DFT results

- TiIr1.5Zn1.5 [No. 221], randomly substituted solid solution: r²SCAN ΔH_mix -32.0 meV/atom, ΔH_mix/[x(1 − x)] -0.171 eV per shared site, net spin magnetization 0.00 μB/atom, ρ 12.59 g/cc, (V − V_Vegard)/V_Vegard -0.7 %
- ScCuZnIn [No. 216]: r²SCAN volume-normalized absorption cross section of a small nanosphere in water (400–700 nm) 13 μm²/μm³, volume-normalized absorption cross section of a small nanosphere in water (700–1350 nm) 6.6 μm²/μm³
- Rb2NaCrF6 [Fm-3m]: r2SCAN+U specific heat at constant volume at 298 K 0.605 J/g·K
- silica(001) (I-42d)/lithium bromide (100) interface: r2SCAN+rVV10 with HSE06 band edges valence band lineup (SiO2 measured from LiBr) -2.48 eV, conduction band lineup (SiO2 measured from LiBr) -0.78 eV
- Sr2Au3GaSn4 [No. 115]: r²SCAN λ at the reflectance dip 460 nm, reflectivity at the bottom of the spectral dip 50 %
- Ta2VRu3 [Pmma]: r²SCAN mean Ta Bader volume 13.4 Å^3, mean V Bader volume 9.4 Å^3, mean Ru Bader volume 17.9 Å^3
- Y3Ta on amorphous HfO2: r2SCAN with HSE06 band edges (remark: a learned potential made the glass; doubtful) ΦBp 4.46 eV
- La3Ga2Ge3 [No. 108]: r²SCAN gallium 4p occupation number per atom 2.0, centre of gravity of the occupied Ga 4p states with respect to the Fermi energy -2.77 eV, germanium 4s occupation number per atom 1.3, centre of gravity of the occupied Ge 4s states with respect to the Fermi energy -7.90 eV, germanium 4p occupation number per atom 2.8, centre of gravity of the occupied Ge 4p states with respect to the Fermi energy -1.99 eV
- C12H16Br2N2Na2O7S2 [C2], holes: HSE06 + spin-orbit coupling (remark: The holes are so heavy that they may hop rather than move in bands, which the calculation assumes) peak τ-scaled power factor σS²/τ at room temperature 2.6 ×10¹⁰ W/(m K² s), peak τ-scaled power factor σS²/τ at 600 K 1.5 ×10¹⁰ W/(m K² s), peak τ-scaled power factor σS²/τ at 900 K 1.1 ×10¹⁰ W/(m K² s)
- MnRu5Ir6 [No. 65]: r²SCAN largest magnetic moment from the spin density integrated over an atomic sphere 3.56 μB
- Lu3AlO [No. 221]: MACE-MPA-0 (machine-learned potential) atomic volume 20 A^3/atom
- Fe2Pt2O7 [No. 227]: r2SCAN+U mean Bader effective charge QB of Fe 1.93 e, mean Bader effective charge QB of Pt 1.64 e, mean Bader effective charge QB of O -1.02 e
- Cu2ZnSn0.375Ge0.625S4 [No. 31], randomly substituted solid solution: HSE06 calculated band gap Eg 1.5 eV
- scandium monogermanide (010) grown on tin(100): r2SCAN+rVV10 interfacial work of separation 1.59 J/m2, shortest interfacial contact distance 2.99 Å, contact potential difference V_CPD -1.20 eV
- paracostibite cobalt antimony sulfide: r²SCAN rms displacement u_rms of S along [100] at T = 298 K 0.064 Å, root-mean-square displacement of sulfur atoms along b at 298 K 0.065 Å, u_rms,∥c(S, 298 K) 0.063 Å
- PIO4 [C2/c]: HSE06 calculated Eg (direct) 4.09 eV, calculated band gap including spin-orbit coupling 4.03 eV, calculated SOC-corrected minimum direct gap 4.09 eV
- hexagonal boron nitride (0001) covered by titanium aluminide (101): r2SCAN+rVV10 with HSE06 band edges (remark: this method failed a lab check: a barrier's change between two metals on one substrate) ΦBn 2.90 eV, ΦBp 2.62 eV
- TaV2C [No. 63], (130) slab: r2SCAN+rVV10 surface energy γ 3.5 J/m2
- GaAl6N3P4 [No. 160]: GGA-PBEsol calculated band gap Eg 0.0 eV
- K2LiVO4 [C2/m]: r²SCAN EFG Vzz (Li) 0.165 ×10²¹ V/m², asymmetry parameter η of the Li EFG tensor 0.35, modulus of the lithium nuclear quadrupole coupling e²Qq/h 0.159 MHz, frequency of the uppermost Li NQR line 0.081 MHz, EFG Vzz (V) -0.48 ×10²¹ V/m², asymmetry parameter η of the V EFG tensor 0.88
- w-aluminum nitride, Ge–N complex (Ge_Al–N_i): r²SCAN (remark: the host may rearrange around Ge_Al–N_i(-4); Ge_Al–N_i(-4) may not be converged) trap level Et − Ev (4-/2-) 4.80 eV
- wurtzite magnesium selenide, F-for-Se substitution (F_Se): r2SCAN+rVV10 with HSE06 band edges trap level Et − Ev (0/+) 2.86 eV, trap depth Ec − Et (0/+) 0.82 eV, trap level Et − Ev (-/0) 3.23 eV, trap depth Ec − Et (-/0) 0.46 eV
- CaNpZrO6 [No. 163]: r²SCAN energy above hull (E_hull) 85 meV/atom, crystal binding energy relative to isolated atoms 6.57 eV atom⁻¹, ρ 5.92 g/cc, formation energy with SOC -3.364 eV atom⁻¹
- AgF [P63/mmc], holes: r2SCAN + spin-orbit coupling (remark: The undoped crystal's own electrons and holes change the coefficient by 10 μV/K or more up to 10¹⁹ per cm³ at 300 K, up to 10²⁰ at 600 K and up to 10²¹ at 900 K, and the second set's often at heavier doping and lower temperature too. Those values, of which some even have their sign reversed, hang on the gap, and on giving electrons and holes the same relaxation time. r2SCAN usually makes a gap too narrow. HSE06 gives these bands a gap of 1.43 eV) peak τ-scaled power factor σS²/τ at room temperature 31 ×10¹⁰ W/(m K² s), peak τ-scaled power factor σS²/τ at 600 K 49 ×10¹⁰ W/(m K² s), peak τ-scaled power factor σS²/τ at 900 K 42 ×10¹⁰ W/(m K² s)